First-principles data

## ordered ZnSn₀.₅Si₀.₅As₂ (I4̄2m)
r²SCAN results
Zn-projected ⟨ω_ph⟩: 153 cm⁻¹
Sn-projected ⟨ω_ph⟩: 134 cm⁻¹
Si-projected ⟨ω_ph⟩: 330 cm⁻¹
As-projected ⟨ω_ph⟩: 178 cm⁻¹

## K2TeS3 (P21/c)
r2SCAN+rVV10 results
K-projected ⟨ω_ph⟩: 117 cm⁻¹
Te-projected ⟨ω_ph⟩: 124 cm⁻¹
S-projected ⟨ω_ph⟩: 199 cm⁻¹

## Cs2Y2PaSe6 (C2/m)
r2SCAN+rVV10 results
Cs-projected ⟨ω_ph⟩: 58 cm⁻¹
Y-projected ⟨ω_ph⟩: 142 cm⁻¹
Pa-projected ⟨ω_ph⟩: 102 cm⁻¹
Se-projected ⟨ω_ph⟩: 131 cm⁻¹

## Cu₂SnTe₃ (Imm2)
r2SCAN+rVV10 results
average phonon frequency: 120 cm⁻¹
first-moment Debye temperature: 230 K
widest phononic band gap: 0 cm⁻¹
ZPE: 22.3 meV per atom
constant-volume specific heat (Cv, 298 K): 0.230 J/(g K)

## AlCV₃ (Cmcm)
r²SCAN results
V-projected ⟨ω_ph⟩: 251 cm⁻¹
Al-projected ⟨ω_ph⟩: 322 cm⁻¹
C-projected ⟨ω_ph⟩: 628 cm⁻¹

## Ba₆Br₃IrP₂ (C2/m)
r2SCAN+rVV10 results
Ba-projected ⟨ω_ph⟩: 83 cm⁻¹
Ir-projected ⟨ω_ph⟩: 59 cm⁻¹
P-projected ⟨ω_ph⟩: 200 cm⁻¹
Br-projected ⟨ω_ph⟩: 78 cm⁻¹

## CaIrO₆Sn (P3̄1c)
r²SCAN results
Ca-projected ⟨ω_ph⟩: 196 cm⁻¹
Sn-projected ⟨ω_ph⟩: 194 cm⁻¹
Ir-projected ⟨ω_ph⟩: 199 cm⁻¹
O-projected ⟨ω_ph⟩: 451 cm⁻¹

## MnO₆PtSn (P4₂nm)
r2SCAN+U results
Mn-projected ⟨ω_ph⟩: 328 cm⁻¹
Pt-projected ⟨ω_ph⟩: 204 cm⁻¹
Sn-projected ⟨ω_ph⟩: 214 cm⁻¹
O-projected ⟨ω_ph⟩: 489 cm⁻¹

## SrBiO(AsO4) (P-1)
r²SCAN results
Sr-projected ⟨ω_ph⟩: 135 cm⁻¹
Bi-projected ⟨ω_ph⟩: 110 cm⁻¹
As-projected ⟨ω_ph⟩: 326 cm⁻¹
O-projected ⟨ω_ph⟩: 421 cm⁻¹

## Ba₂MoO₆Sm (P1̄)
r2SCAN+U results
Ba-projected ⟨ω_ph⟩: 92 cm⁻¹
Sm-projected ⟨ω_ph⟩: 151 cm⁻¹
Mo-projected ⟨ω_ph⟩: 252 cm⁻¹
O-projected ⟨ω_ph⟩: 352 cm⁻¹

## BiGdNi (F4̄3m)
r²SCAN results
Gd-projected ⟨ω_ph⟩: 113 cm⁻¹
Ni-projected ⟨ω_ph⟩: 142 cm⁻¹
Bi-projected ⟨ω_ph⟩: 98 cm⁻¹

## Cr₃NiO₂₄S₆ (R3)
r2SCAN+U results
Ni-projected ⟨ω_ph⟩: 210 cm⁻¹
Cr-projected ⟨ω_ph⟩: 310 cm⁻¹
S-projected ⟨ω_ph⟩: 667 cm⁻¹
O-projected ⟨ω_ph⟩: 515 cm⁻¹